Simulation summary

Crystal  Space group  Method  Result
ZrN(100) [Fm-3m]/CsPbCl3(100) [Pm-3m] interface  -  r2SCAN+rVV10  shortest film–substrate distance 2.59 Å
TlCaSeBr  #160  r2SCAN+rVV10 shifted to the HSE06 gap  direct optical absorption onset E_onset at 1 μm⁻¹ 3.49 eV; calculated optical absorption onset relative to E_g 0.53 eV; direct optical absorption onset E_onset at 10 μm⁻¹ 3.82 eV; α at 589 nm (direct transitions only) 0.00 per μm; ideal PCE at 0.5 μm absorber thickness (direct transitions only) 1.4 %